## Ga3Al3N2As4 in P3m1
MACE-MPA-0 (machine-learned potential) results
unit cell volume (12 atoms): 227.4 Å³
volume per atom: 18.95 Å³

## Ca4Hg3Sb in Im-3m
r²SCAN results
unit cell volume (16 atoms): 433.4 Å³